Task: estimate the r2SCAN meta-GGA result for Sc3NiAg (No. 69).
Answer: mean Bader charge (Sc) 1.37 e, mean Bader charge (Ni) -2.38 e and mean Bader charge (Ag) -1.73 e

Q: What does r2SCAN meta-GGA give for Mg2RhTe (No. 63)?
A: The mean Bader charge (Mg) is 1.53 e, the mean Bader charge (Rh) is -1.93 e and the mean Bader charge (Te) is -1.13 e.

Task: estimate the r2SCAN meta-GGA result for Zr2Ta2Rh (No. 139).
Answer: mean Bader charge (Zr) 1.22 e, mean Bader charge (Ta) -0.40 e and mean Bader charge (Rh) -1.63 e

Q: What does r²SCAN+rVV10 give for KDy(C2O4)(SO4)·H2O (No. 14)?
A: The mean Bader charge (K) is 0.89 e, the mean Bader charge (Dy) is 2.33 e, the mean Bader charge (H) is 0.64 e, the mean Bader charge (C) is 1.76 e, the mean Bader charge (S) is 4.11 e and the mean Bader charge (O) is -1.35 e.

Task: estimate the r²SCAN+U+rVV10 result for C10H22CoN4O16P4 (No. 2).
Answer: mean Bader charge (N) -1.35 e, mean Bader charge (H) 0.41 e, mean Bader charge (Co) 1.51 e, mean Bader charge (C) 0.33 e, mean Bader charge (P) 3.61 e and mean Bader charge (O) -1.43 e

Task: estimate the r2SCAN meta-GGA result for La12Ga6C (No. 148).
Answer: mean Bader charge (La) 1.02 e, mean Bader charge (Ga) -1.71 e and mean Bader charge (C) -1.96 e

Task: estimate the r2SCAN meta-GGA result for Cr2C (No. 162).
Answer: mean Bader charge (Cr) 0.85 e and mean Bader charge (C) -1.70 e

Q: What does r²SCAN+rVV10 give for Cs4Y3NpSe8 (No. 166)?
A: The mean Bader charge (Cs) is 0.77 e, the mean Bader charge (Y) is 1.98 e, the mean Bader charge (Np) is 1.81 e and the mean Bader charge (Se) is -1.35 e.

Q: What does r2SCAN meta-GGA give for MgNi6In5 (No. 71)?
A: The mean Bader charge (Mg) is 1.59 e, the mean Bader charge (Ni) is -0.49 e and the mean Bader charge (In) is 0.27 e.

Task: estimate the r²SCAN+U result for NiCoGaO4 (No. 91).
Answer: mean Bader charge (Ni) 1.33 e, mean Bader charge (Co) 1.55 e, mean Bader charge (Ga) 1.92 e and mean Bader charge (O) -1.20 e

Task: estimate the r2SCAN meta-GGA result for LaPdGa5 (P4/mmm).
Answer: mean Bader charge (La) 1.27 e, mean Bader charge (Pd) -0.94 e and mean Bader charge (Ga) -0.07 e

Q: What does r²SCAN+U give for MnCrF5 (No. 15)?
A: The mean Bader charge (Mn) is 1.70 e, the mean Bader charge (Cr) is 2.08 e and the mean Bader charge (F) is -0.76 e.

Task: estimate the r²SCAN+rVV10 result for Y5RuSb2 (Pnma).
Answer: mean Bader charge (Y) 1.40 e, mean Bader charge (Ru) -2.94 e and mean Bader charge (Sb) -2.04 e

Q: What does r2SCAN meta-GGA give for LaScO2S (No. 99)?
A: The mean Bader charge (La) is 2.06 e, the mean Bader charge (Sc) is 2.04 e, the mean Bader charge (O) is -1.37 e and the mean Bader charge (S) is -1.37 e.

Q: What does r2SCAN meta-GGA give for Nb2Mn3Pt4 (No. 12)?
A: The mean Bader charge (Nb) is 1.23 e, the mean Bader charge (Mn) is 0.65 e and the mean Bader charge (Pt) is -1.11 e.

Q: What does r2SCAN meta-GGA give for Ir2AuZn4 (Cmmm)?
A: The mean Bader charge (Ir) is -0.81 e, the mean Bader charge (Au) is -0.52 e and the mean Bader charge (Zn) is 0.53 e.

Q: What does r²SCAN+rVV10 give for Tl2TiCl6 (No. 225)?
A: The mean Bader charge (Tl) is 0.81 e, the mean Bader charge (Ti) is 2.11 e and the mean Bader charge (Cl) is -0.62 e.

Task: estimate the r2SCAN meta-GGA result for Sc8FeAl2 (No. 12).
Answer: mean Bader charge (Sc) 0.91 e, mean Bader charge (Fe) -2.52 e and mean Bader charge (Al) -2.36 e

Task: estimate the r2SCAN meta-GGA result for TlCdHfF7 (No. 63).
Answer: mean Bader charge (Tl) 0.92 e, mean Bader charge (Cd) 1.56 e, mean Bader charge (Hf) 2.92 e and mean Bader charge (F) -0.77 e

Task: estimate the r²SCAN+rVV10 result for FrRbI2 (R-3m).
Answer: mean Bader charge (Fr) 0.82 e, mean Bader charge (Rb) 0.83 e and mean Bader charge (I) -0.82 e

Q: What does r2SCAN meta-GGA give for MnFe2 (No. 139)?
A: The mean Bader charge (Mn) is 0.26 e and the mean Bader charge (Fe) is -0.13 e.

Task: estimate the r2SCAN meta-GGA result for V6GaSn (No. 38).
Answer: mean Bader charge (V) 0.35 e, mean Bader charge (Ga) -0.95 e and mean Bader charge (Sn) -1.16 e

Q: What does r2SCAN meta-GGA give for La4IrIn2 (No. 12)?
A: The mean Bader charge (La) is 1.23 e, the mean Bader charge (Ir) is -2.06 e and the mean Bader charge (In) is -1.44 e.

Q: What does r2SCAN meta-GGA give for Na2MgGeSe4 (No. 121)?
A: The mean Bader charge (Na) is 0.87 e, the mean Bader charge (Mg) is 1.65 e, the mean Bader charge (Ge) is 1.01 e and the mean Bader charge (Se) is -1.10 e.

Q: What does r2SCAN meta-GGA give for NaPb2NpO6 (No. 14)?
A: The mean Bader charge (Na) is 0.89 e, the mean Bader charge (Pb) is 1.41 e, the mean Bader charge (Np) is 2.87 e and the mean Bader charge (O) is -1.10 e.

Task: estimate the r2SCAN meta-GGA result for Sc9Zr4In11 (Cmmm).
Answer: mean Bader charge (Sc) 1.21 e, mean Bader charge (Zr) 0.57 e and mean Bader charge (In) -1.20 e

Task: estimate the r2SCAN meta-GGA result for Y2Sc3Ga4 (P21/c).
Answer: mean Bader charge (Y) 1.59 e, mean Bader charge (Sc) 1.46 e and mean Bader charge (Ga) -1.89 e

Q: What does r2SCAN meta-GGA give for Ra2TcF8 (No. 12)?
A: The mean Bader charge (Ra) is 1.79 e, the mean Bader charge (Tc) is 2.43 e and the mean Bader charge (F) is -0.75 e.

Q: What does r²SCAN+rVV10 give for Cs3NaNp2S6 (No. 12)?
A: The mean Bader charge (Cs) is 0.79 e, the mean Bader charge (Na) is 0.87 e, the mean Bader charge (Np) is 2.06 e and the mean Bader charge (S) is -1.22 e.

Task: estimate the r2SCAN meta-GGA result for Pu2TcIn (No. 123).
Answer: mean Bader charge (Pu) 0.70 e, mean Bader charge (Tc) -0.87 e and mean Bader charge (In) -0.54 e

Q: What does r²SCAN+U give for YBi2MnO6 (No. 1)?
A: The mean Bader charge (Y) is 2.22 e, the mean Bader charge (Bi) is 1.87 e, the mean Bader charge (Mn) is 1.83 e and the mean Bader charge (O) is -1.30 e.

Task: estimate the r2SCAN meta-GGA result for VNi4Ga3 (No. 123).
Answer: mean Bader charge (V) 1.00 e, mean Bader charge (Ni) -0.49 e and mean Bader charge (Ga) 0.32 e